Formula, Space group, Functional, Result
SnSiC₂, P4̄m2, GGA-PBEsol, unit cell volume 51.53 Å³; number of formula units Z 1; volume per atom 12.88 Å³
WAg₂Ni, Pmmm, r²SCAN, unit-cell volume (4 atoms) 60.18 Å³
HfWO₅, Pm, GGA-PBE, volume of the unit cell 96.77 Å³; number of atoms in the cell 7
Pt₂Te₂ClF₃, P1, r²SCAN+rVV10, cell volume V (8 atoms) 161.4 Å³
Cr₂Rh₃, I4/mmm, r²SCAN, cell volume (Z = 2) 135.4 Å³
CsCuCdSe₂, Cmme, LDA, cell volume (20 atoms) 548.5 Å³
Pt2Pd, I4/mmm, optB88-vdW, cell volume 93.33 Å³; number of formula units Z 2
LiAlSe2, Cm, r²SCAN, unit cell volume (Z = 2) 184.2 Å³; volume per atom 23.02 Å³